Within DFT-r2SCAN, VNiGa (P4mm) is found to have a V/N of 12.7 A^3/atom.